r²SCAN run on Cs1 Eu2 F8 (#65) finished: cell volume (22 atoms) = 357.9 Å³
r²SCAN run on C1 N2 Nb2 W1 (#156) finished: unit cell volume (6 atoms) = 64.50 Å³, volume per atom = 10.75 Å³
r²SCAN run on Cr4 Ga17 Pt1 (#216) finished: unit-cell volume = 1449 Å³, number of formula units Z = 4
GGA-PBE run on Cd1 O4 Sr1 V1 (#107) finished: unit cell volume (14 atoms) = 178.2 Å³
r²SCAN run on Cu2Al2TeS3 (C2) finished: cell volume V = 325.1 Å³, number of atoms in the cell = 16
r2SCAN+rVV10 run on Si1 Ta3 Te6 (#62) finished: cell volume V (Z = 4) = 1042 Å³, volume per atom = 26.04 Å³
r2SCAN+rVV10 run on Ba1 Ge1 O6 Sr2 (#36) finished: cell volume = 626.4 Å³, number of atoms in the cell = 40
PET-OMAD-S+D3(BJ) (machine-learned potential) run on Cd6S2Se3Te (P3m1) finished: cell volume V = 324.1 Å³, number of formula units Z = 1
GGA-PBEsol run on As2 Pb1 Si1 (#160) finished: unit-cell volume (hexagonal axes, 12 atoms) = 321.5 Å³
PET-MAD-S 1.6 (machine-learned potential) run on Ga1 Pt2 Sc1 (#194) finished: conventional cell volume = 136.2 Å³, number of atoms in the cell = 8
GGA-PBE run on C1 Ga1 Ta1 Ti1 (#62) finished: cell volume (Z = 4) = 224.8 Å³, volume per atom = 14.05 Å³
r2SCAN+D4 run on GaAl2As2P (P3m1) finished: cell volume (6 atoms) = 130.8 Å³